Simulation summary

r2SCAN+rVV10 with HSE06 band edges run on film of Ti2O(0001) [P-3m1] on Fe2O3(0001) [R-3c] (remark: this method failed a lab check: a barrier's change between two metals on one substrate) finished: electron injection barrier = 0.90 eV, hole injection barrier = 2.54 eV
r2SCAN+rVV10 with HSE06 band edges run on film of Au(100) [Fm-3m] on BP(100) [F-43m] (remark: this method failed a lab check: a barrier's change between two metals on one substrate) finished: electron injection barrier = 1.16 eV, hole injection barrier = 0.791 eV [measured: Au on BP: Schottky barrier for holes 0.87 eV (300 K, p-type)]
r2SCAN+rVV10 with HSE06 band edges run on Cr(110) on BaO(001) (rock salt structure) finished: electron injection barrier = 0.26 eV
r2SCAN with hybrid band edges run on Si0.8Mg0.2O1.8 on a 4H-SiC substrate (remark: a learned potential made the glass; this method failed a lab check: barrier for electrons) finished: conduction band offset Ec(Si0.8Mg0.2O1.8) − Ec(4H-SiC) = 2.703 eV